Simulation summary

crystal; symmetry; method; remark; result
K2PbPuTe4; P2/m; r²SCAN+rVV10; -; total spin moment per formula unit 0.00 μB
KZnSb; P63/mmc; DFT (r2SCAN); -; magnetic moment 0.00 μB/formula unit
FeCo3; P4/mmm; DFT-PBEsol; -; total magnetic moment per formula unit 7.8 μB
BaBeTe2; C2/c; DFT (r2SCAN); -; net moment per formula unit 0.00 μB
hexagonal VB2; -; r²SCAN+rVV10; -; total spin moment 0.00 μB per formula unit
LaBi2Te4I; P3m1; optB86b-vdW; -; magnetic moment per formula unit 0.00 μB
Ag2FeCuAs2O8; P-4; N12-SX; another spin order may be lower; net moment 5.00 μB/formula unit
ZnAl2Te4; Pmm2; r²SCAN+rVV10; -; magnetic moment 0.00 μB/formula unit
CuF2; P42/mnm; LAK; not the ground state; net moment per formula unit 0.00 μB
Mg2MnPd6; P42/mnm; DFT (r2SCAN); the magnetic order is undecided; magnetic moment 4.52 μB/formula unit
Mg2Sn3O8; P4332; hybrid DFT (HSE06); -; net magnetic moment 0.00 μB/formula unit
Ni6Ge3Sb; Pmc21; DFT (r2SCAN); -; total spin moment per formula unit 0.00 μB
Rh2PtGe3; Pnma; DFT (r2SCAN); -; total spin moment 0.00 μB/formula unit
CrTi2O5; Pmma; r²SCAN+U; -; total spin moment 0.00 μB/formula unit
Tl2BrCl; Fm-3m; r²SCAN+rVV10; -; total spin moment per formula unit 0.00 μB
Na3U4O12; Im-3; DFT (r2SCAN); the magnetic order is undecided; net magnetic moment 0.00 μB per formula unit
Ag2SnTeSe2; Cmc21; HSE06+D3; -; magnetic moment 0.00 μB per formula unit
Na2Te; Fm-3m; r²SCANh; -; magnetic moment per formula unit 0.00 μB
V3Te4Se2; C2/m; r²SCAN+rVV10; -; net moment per formula unit 4.56 μB
K3W4O12; P4/mmm; DFT-PBEsol; -; net moment 0.00 μB per formula unit
Hf5Sn2; P-3m1; DFT (r2SCAN); -; total magnetic moment 0.00 μB/formula unit
Li7V2O6F3; Cmcm; r²SCAN+U; the magnetic order is undecided; magnetic moment 2.00 μB/formula unit
Fe5Si; P-3m1; DFT (r2SCAN); -; total spin moment 11.57 μB/formula unit
LaCu2Au4; P63/mcm; DFT (r2SCAN); -; magnetic moment 0.00 μB/formula unit
LiRuF6; P312; DD-RSH-CAM; another spin order may be lower; net magnetic moment per formula unit 3.00 μB
Y2Mn3CoPb4; P-4m2; TM; "not the ground state; doubtful"; net moment 4.54 μB/formula unit
Ni2CoSe6; Pbca; DFT (r2SCAN); -; total spin moment per formula unit 0.00 μB
CuBe2AlS4; I-4; DFT (r2SCAN); -; magnetic moment 0.00 μB/formula unit
Co(H2PO2)Cl·H2O; Pbca; r²SCAN+rVV10; -; magnetic moment per formula unit 0.00 μB
hexagonal Laves phase YOs2; -; MS2; -; net magnetic moment 0.00 μB/formula unit
KCoVO4; Pnma; DFT (r2SCAN); -; net moment per formula unit 0.00 μB
ScAl4N5; P63mc; DFT (r2SCAN); -; magnetic moment 0.00 μB per formula unit